Simulation summary

According to PBEsol+DMFT, C$_{14}$H$_{16}$Cu$_{2}$N$_{8}$S$_{4}$ in P$\bar{1}$, triclinic (P = 1.5 GPa) (remark: doubtful: the differences between the cells may be largely numerical noise or rounding) has a m*/m$_{band}$ of 1.061.